At the r2SCAN+rVV10 shifted to the HSE06 gap level, strontium protactinium chloride (Sr2PaCl8) in No. 12 shows a RI at 589 nm (along b) of 1.69, a refractive index at 589 nm for light polarized nearly perpendicular to the ab plane of 1.71 and a refractive index at 589 nm in a direction 6° from the a axis of 1.74.

According to r2SCAN+SOC, a (11-20)-oriented surface of lanthanum bismuth sulfide (La3BiS2) in No. 164 (4.3 Å film) has a work function of 2.59 eV.

At the r2SCAN level, AgZnCr4Se8 in F-43m shows a bulk modulus B0 of 75 GPa.

At the r2SCAN-L level, magnesium mercury zinc selenide (Mg2HgZn3Se6) in No. 156 shows a me* of 0.13 m0.